r2SCAN run on orthorhombic BeSiN2 in Pna21, neutral N vacancy, N-rich finished: E_f = 6.34 eV